DFT results

According to r2SCAN with HSE06 band edges, a missing O atom (v_O) in monoclinic Sr₂CaWO₆ (P2₁/c) (site 4e at 0.27 0.73 0.45) (remark: further charges may be stable) has a trap level Et − Ev (+/2+) of 3.57 eV, a trap depth Ec − Et (+/2+) of 1.06 eV, a trap level Et − Ev (0/+) of 4.20 eV and a trap depth Ec − Et (0/+) of 0.43 eV.

According to r²SCAN, rhombohedral CdHg₄Zn₃S₈ (R3m) (remark: without LO-TO splitting) has a highest phonon wavenumber at q = 0 (without LO–TO splitting) of 334 1/cm.

According to r2SCAN + spin-orbit coupling, hole transport in orthorhombic Mg₂(PO₄)Cl (Pna2₁) (remark: The holes are so heavy that they may hop rather than move in bands, which the calculation assumes) has a S (600 K, doping 1e+18 cm⁻³) of 865 μV/K, a S (600 K, doping 1e+19 cm⁻³) of 667 μV/K, a S (600 K, doping 1e+20 cm⁻³) of 468 μV/K and a S (600 K, doping 1e+21 cm⁻³) of 268 μV/K.

According to r2SCAN+rVV10, triclinic BaAs₂S₄ (P1) has an occupied S 3p band center relative to the valence band maximum of -2.29 eV.

According to HSE06 + spin-orbit coupling, hole transport in rhombohedral MgZnO₂ (R3̄m) has a S (900 K, doping 1e+18 cm⁻³) of 908 μV/K, a S (900 K, doping 1e+19 cm⁻³) of 710 μV/K, a S (900 K, doping 1e+20 cm⁻³) of 512 μV/K and a S (900 K, doping 1e+21 cm⁻³) of 317 μV/K.

According to r2SCAN shifted to the HSE06 gap, cubic Rb₂KCoH₆ (Fm3̄m) has a zero-frequency electronic refractive index of 1.72, a high-frequency relative permittivity of 2.95, a refractive index at 589 nm of 1.75, an Abbe number (νd) of 35, an optical absorption edge at 1 μm⁻¹ (direct transitions only) of 6.00 eV and a computed offset of the absorption onset above the band gap of 1.60 eV.

At the r²SCAN level, tetragonal Ag₂Au₅Zn (I4/mmm) shows an incompressibility of 136 GPa.

According to PBEsol, CaLiIn5 (P4/mmm) has a minimum optical phonon frequency ω_min at the Γ point (imaginary modes negative) of 53.87 1/cm.